Compound & Space group & Functional & Theoretical VBM–CBM gap [eV] \\
\hline
Sr2Bi2O3S2 & C2 & DD-r2SCANH with spin-orbit coupling & 2.74 \\
sodium silver bismuth telluride (NaAgBi$_2$Te$_4$) & Imma, #74 & HSE06 hybrid DFT & 0.49 \\